Calculated properties

According to PBEsol, tetragonal lanthanum oxybromide (P4/nmm, no. 129) has a unit cell volume (Z = 2) of 124.0 Å³. According to r2SCAN+rVV10, monoclinic Cs3NaTh2S6 (C2/m, no. 12) has a unit cell volume of 745.2 Å³, a number of formula units Z of 2 and a volume per atom of 31.05 Å³. According to r2SCAN, tetragonal Co2AuCuN (P4/mmm, no. 123) has a unit cell volume (5 atoms) of 57.33 Å³ and a volume per atom of 11.47 Å³. At the MACE-MPA-0 (machine-learned potential) level, Y2Zn (I4/mcm) shows a unit cell volume of 320.4 Å³ and a number of atoms in the cell of 12. According to rev-vdW-DF2, Mg(OH)2·H2O (P1) has a unit cell volume (Z = 1) of 63.36 Å³. At the LDA level, L21 Cu2ZnAl shows a unit cell volume (Z = 4) of 194.9 Å³. According to MACE-MPA-0 (machine-learned potential), tetragonal YbCo2Ge2 (I4/mmm, no. 139) has a unit cell volume of 160.3 Å³ and a number of atoms in the cell of 10. According to r2SCAN+U, rhombohedral K5Ni2F12 (R3m, no. 160) has a unit cell volume (hexagonal axes, 57 atoms) of 916.0 Å³.